Computed values

1. FePt (101) (P4/mmm)/La$_{2}$SiO$_{5}$ (010) (P2$_{1}$/c): r2SCAN+rVV10 shortest distance across the interface 1.94 Å, interface dipole barrier 1.52 eV
2. V$_{2}$AlC (0001) (P6$_{3}$/mmc)/ZnAs (100) (Pbca): r2SCAN+rVV10 shortest distance across the interface 2.44 Å, interface dipole barrier 0.258 eV